Compound, Symmetry, Theory, Result
copper(II) selenide (CuSe), Fm-3m, DFT-PBE, conventional cell volume (8 atoms) 135.5 Å³; volume per atom 16.94 Å³
Ca1 O5 Ru2, Cmc2_1, DFT-r2SCAN, conventional cell volume 340.5 Å³; number of formula units Z 4
Ag2 P2 S3 Te3, Cm, DFT-PBE, conventional cell volume 573.1 Å³; number of formula units Z 2
Au2 Ba1 Ga1 Zn1, I-4m2, DFT-r2SCAN, conventional cell volume 229.9 Å³; number of atoms in the cell 10; volume per atom 22.99 Å³